At the PBE+U level, GdSmB12 (P4/mmm) shows a unit cell volume (14 atoms) of 139.3 Å³ and a volume per atom of 9.950 Å³. At the DFT-PBEsol level, TaNbN2 (Pmma) shows a volume of the unit cell of 83.48 Å³, a number of formula units Z of 2 and a volume per atom of 10.44 Å³. At the vdW-DF2 level, CoPt2Ni3Si6 (P4mm) shows a unit-cell volume (12 atoms) of 168.1 Å³ and a volume per atom of 14.01 Å³. At the DFT-r2SCAN level, LaCoGa (P4/nmm) shows a cell volume V (Z = 2) of 130.0 Å³. According to MACE-MPA-0 (machine-learned potential), CsKNa10As4 (C2/m) has a unit-cell volume of 1040 Å³ and a number of atoms in the cell of 32. At the rev-vdW-DF2 level, B3N2As (P-6m2) shows a unit cell volume of 134.2 Å³ and a number of atoms in the cell of 12. According to DFT-r2SCAN, Na2Sn2Ge2O7 (P321) has a volume of the unit cell (13 atoms) of 197.5 Å³. At the r2SCAN+U level, K3Pu(PO4)2 (P2_1/m) shows a unit cell volume (Z = 2) of 402.4 Å³. According to r2SCAN+rVV10, CsGeBr3 (P2_12_12_1) has a cell volume (20 atoms) of 701.0 Å³ and a volume per atom of 35.05 Å³. According to vdW-DF2, YCrO4 (I4_1/amd) has a conventional cell volume of 335.8 Å³ and a number of atoms in the cell of 24. According to DFT-PBEsol, K2TaI6 (Fm-3m) has a unit-cell volume of 1396 Å³, a number of formula units Z of 4 and a volume per atom of 38.77 Å³. At the DFT-PBE level, RbSnBr3 (R-3m) shows a cell volume (hexagonal axes, 15 atoms) of 605.4 Å³. At the DFT-HSE06 level, CsBeVS3 (P21/m) shows a unit cell volume (12 atoms) of 273.4 Å³. According to LAK, CdSnTe2 (P4/mmm) has a volume of the unit cell of 128.7 Å³ and a number of atoms in the cell of 4. At the r2SCAN+rVV10 level, Rb2NaScCl6 (Fm-3m) shows a cell volume (40 atoms) of 1085 Å³. At the DFT-r2SCAN level, TiNi4Ga (C2/m) shows a conventional cell volume of 140.4 Å³ and a number of atoms in the cell of 12. At the r2SCAN+D3(BJ) level, Hf3ZrS8 (R-3m) shows a conventional cell volume (hexagonal axes, 36 atoms) of 824.5 Å³. At the DFT-PBE level, ZrOS (P2_13) shows a unit cell volume (Z = 4) of 189.6 Å³. At the DFT-PBEsol level, NbFeGa5 (P4/mmm) shows a unit cell volume (Z = 1) of 105.2 Å³. At the DFT-HSE06 level, SnZn4Se5 (I-4m2) shows a cell volume (Z = 2) of 512.9 Å³. At the DFT-HSE06 level, MgLaYAl (F-43m) shows a cell volume V of 430.5 Å³ and a number of atoms in the cell of 16. At the DFT-HSE06 level, Ag3Ir7S12 (C2/m) shows a volume of the unit cell (Z = 2) of 816.2 Å³. At the DFT-r2SCAN level, AgO (P4_2/mmc) shows a unit cell volume of 58.07 Å³ and a number of formula units Z of 2. At the DFT-PBEsol level, CsLi2P (Pmmn) shows a unit-cell volume of 193.7 Å³, a number of atoms in the cell of 8 and a volume per atom of 24.21 Å³.